DFT results

r2SCAN+rVV10 predicts that amorphous Ge0.17Sb0.27Te0.5Se0.06 (remark: a learned potential made the glass; this method failed its lab check; its conductivities tend to be low) has a Allen-Feldman thermal conductivity (100 K) of 0.137 W/(m K), a Allen-Feldman thermal conductivity (150 K) of 0.142 W/(m K), a Allen-Feldman thermal conductivity (200 K) of 0.144 W/(m K), a Allen-Feldman thermal conductivity (250 K) of 0.145 W/(m K), a Allen-Feldman thermal conductivity (400 K) of 0.146 W/(m K) and a Allen-Feldman thermal conductivity (500 K) of 0.147 W/(m K).
r2SCAN+rVV10 predicts that amorphous Zn0.53Sn0.47O1.47 (remark: a learned potential made the glass; this method failed its lab check; its conductivities tend to be low) has a Allen-Feldman thermal conductivity (600 K) of 0.929 W/(m K).
r2SCAN+rVV10 predicts that amorphous Bi0.61Ta0.39O1.89 (remark: a learned potential made the glass; this method failed its lab check; its conductivities tend to be low) has a Allen-Feldman thermal conductivity (600 K) of 0.655 W/(m K).
r2SCAN+rVV10 gives amorphous Zr0.67Ta0.33O2.165 (remark: a learned potential made the glass; this method failed its lab check; its conductivities tend to be low) a Allen-Feldman thermal conductivity (100 K) of 0.438 W/(m K), a Allen-Feldman thermal conductivity (150 K) of 0.619 W/(m K), a Allen-Feldman thermal conductivity (200 K) of 0.752 W/(m K), a Allen-Feldman thermal conductivity (250 K) of 0.848 W/(m K), a Allen-Feldman thermal conductivity (400 K) of 1.00 W/(m K) and a Allen-Feldman thermal conductivity (500 K) of 1.05 W/(m K).
r2SCAN+rVV10 gives amorphous Ge45S55 (remark: a learned potential made the glass; this method failed its lab check; its conductivities tend to be low) a Allen-Feldman thermal conductivity (600 K) of 0.259 W/(m K).
r2SCAN+rVV10 gives amorphous Sb0.34Te0.66 (remark: a learned potential made the glass; this method failed its lab check; its conductivities tend to be low) a Allen-Feldman thermal conductivity (600 K) of 0.172 W/(m K).
r2SCAN+rVV10 gives amorphous Hf65Mg18Al17 oxide (remark: a learned potential made the glass; this method failed its lab check; its conductivities tend to be low) a Allen-Feldman thermal conductivity (100 K) of 0.379 W/(m K), a Allen-Feldman thermal conductivity (150 K) of 0.543 W/(m K), a Allen-Feldman thermal conductivity (200 K) of 0.672 W/(m K), a Allen-Feldman thermal conductivity (250 K) of 0.768 W/(m K), a Allen-Feldman thermal conductivity (400 K) of 0.923 W/(m K) and a Allen-Feldman thermal conductivity (500 K) of 0.972 W/(m K).
r2SCAN+rVV10 gives amorphous B-H (27 at.% H, balance B, 2.136 g/cm3) (remark: a learned potential made the glass; the glass is under strong stress; the alloy has partly unmixed; this method failed its lab check; its conductivities tend to be low) a Allen-Feldman thermal conductivity (100 K) of 0.378 W/(m K), a Allen-Feldman thermal conductivity (150 K) of 0.602 W/(m K), a Allen-Feldman thermal conductivity (200 K) of 0.800 W/(m K), a Allen-Feldman thermal conductivity (250 K) of 0.968 W/(m K), a Allen-Feldman thermal conductivity (400 K) of 1.31 W/(m K) and a Allen-Feldman thermal conductivity (500 K) of 1.43 W/(m K).
r2SCAN+rVV10 gives amorphous Ge30Te40Se30 (remark: a learned potential made the glass; this method failed its lab check; its conductivities tend to be low) a Allen-Feldman thermal conductivity (100 K) of 0.119 W/(m K), a Allen-Feldman thermal conductivity (150 K) of 0.124 W/(m K), a Allen-Feldman thermal conductivity (200 K) of 0.126 W/(m K), a Allen-Feldman thermal conductivity (250 K) of 0.127 W/(m K), a Allen-Feldman thermal conductivity (400 K) of 0.128 W/(m K) and a Allen-Feldman thermal conductivity (500 K) of 0.129 W/(m K).
r2SCAN+rVV10 predicts that amorphous Si–Te–S (25 at.% Si, 50 at.% Te and 25 at.% S) (remark: a learned potential made the glass; this method failed its lab check; its conductivities tend to be low) has a Allen-Feldman thermal conductivity (100 K) of 0.107 W/(m K), a Allen-Feldman thermal conductivity (150 K) of 0.112 W/(m K), a Allen-Feldman thermal conductivity (200 K) of 0.115 W/(m K), a Allen-Feldman thermal conductivity (250 K) of 0.117 W/(m K), a Allen-Feldman thermal conductivity (400 K) of 0.119 W/(m K) and a Allen-Feldman thermal conductivity (500 K) of 0.120 W/(m K).
r2SCAN+rVV10 gives amorphous Si37Te40Se23 (remark: a learned potential made the glass; this method failed its lab check; its conductivities tend to be low) a Allen-Feldman thermal conductivity (600 K) of 0.137 W/(m K).
r2SCAN+rVV10 predicts that amorphous Al2O3–HfO2 (36.1 mol% Al2O3, 63.9 mol% HfO2) (remark: a learned potential made the glass; this method failed its lab check; its conductivities tend to be low) has a Allen-Feldman thermal conductivity (600 K) of 1.12 W/(m K).
r2SCAN+rVV10 predicts that amorphous Ge0.18Te0.66Se0.16 (remark: a learned potential made the glass; this method failed its lab check; its conductivities tend to be low) has a Allen-Feldman thermal conductivity (100 K) of 0.117 W/(m K), a Allen-Feldman thermal conductivity (150 K) of 0.120 W/(m K), a Allen-Feldman thermal conductivity (200 K) of 0.122 W/(m K), a Allen-Feldman thermal conductivity (250 K) of 0.123 W/(m K), a Allen-Feldman thermal conductivity (400 K) of 0.123 W/(m K) and a Allen-Feldman thermal conductivity (500 K) of 0.124 W/(m K).
r2SCAN+rVV10 predicts that amorphous B-Si-H (13 at.% Si and 9 at.% H, balance B, 1.985 g/cm3) (remark: a learned potential made the glass; this method failed its lab check; its conductivities tend to be low) has a Allen-Feldman thermal conductivity (600 K) of 1.02 W/(m K).
r2SCAN+rVV10 gives amorphous SiMgOxNy (Si:Mg = 60:40, O:N = 54:46) (remark: a learned potential made the glass; this method failed its lab check; its conductivities tend to be low) a Allen-Feldman thermal conductivity (600 K) of 1.44 W/(m K).
r2SCAN+rVV10 predicts that amorphous Si0.37La0.36Hf0.27O1.82 (remark: a learned potential made the glass; this method failed its lab check; its conductivities tend to be low) has a Allen-Feldman thermal conductivity (600 K) of 0.728 W/(m K).
r2SCAN+rVV10 gives amorphous Si0.68P0.17Al0.15O2.01 (remark: a learned potential made the glass; the cells have voids; this method failed its lab check; its conductivities tend to be low) a Allen-Feldman thermal conductivity (100 K) of 0.441 W/(m K), a Allen-Feldman thermal conductivity (150 K) of 0.610 W/(m K), a Allen-Feldman thermal conductivity (200 K) of 0.726 W/(m K), a Allen-Feldman thermal conductivity (250 K) of 0.811 W/(m K), a Allen-Feldman thermal conductivity (400 K) of 0.964 W/(m K) and a Allen-Feldman thermal conductivity (500 K) of 1.02 W/(m K).
r2SCAN+rVV10 gives amorphous SiMgOxNy (Si:Mg = 58:42, O:N = 74:26) (remark: a learned potential made the glass; this method failed its lab check; its conductivities tend to be low) a Allen-Feldman thermal conductivity (100 K) of 0.495 W/(m K), a Allen-Feldman thermal conductivity (150 K) of 0.737 W/(m K), a Allen-Feldman thermal conductivity (200 K) of 0.906 W/(m K), a Allen-Feldman thermal conductivity (250 K) of 1.03 W/(m K), a Allen-Feldman thermal conductivity (400 K) of 1.23 W/(m K) and a Allen-Feldman thermal conductivity (500 K) of 1.29 W/(m K).
r2SCAN+rVV10 gives amorphous Ti0.63Nb0.3Ta0.07O2.185 (remark: a learned potential made the glass; this method failed its lab check; its conductivities tend to be low) a Allen-Feldman thermal conductivity (100 K) of 0.481 W/(m K), a Allen-Feldman thermal conductivity (150 K) of 0.693 W/(m K), a Allen-Feldman thermal conductivity (200 K) of 0.848 W/(m K), a Allen-Feldman thermal conductivity (250 K) of 0.959 W/(m K), a Allen-Feldman thermal conductivity (400 K) of 1.14 W/(m K) and a Allen-Feldman thermal conductivity (500 K) of 1.20 W/(m K).
r2SCAN+rVV10 predicts that amorphous Ti50Hf30La20 oxide (remark: a learned potential made the glass; this method failed its lab check; its conductivities tend to be low) has a Allen-Feldman thermal conductivity (600 K) of 1.03 W/(m K).
r2SCAN+rVV10 predicts that amorphous Zr0.53Ta0.35Y0.12O2.115 (remark: a learned potential made the glass; this method failed its lab check; its conductivities tend to be low) has a Allen-Feldman thermal conductivity (100 K) of 0.421 W/(m K), a Allen-Feldman thermal conductivity (150 K) of 0.588 W/(m K), a Allen-Feldman thermal conductivity (200 K) of 0.710 W/(m K), a Allen-Feldman thermal conductivity (250 K) of 0.798 W/(m K), a Allen-Feldman thermal conductivity (400 K) of 0.939 W/(m K) and a Allen-Feldman thermal conductivity (500 K) of 0.984 W/(m K).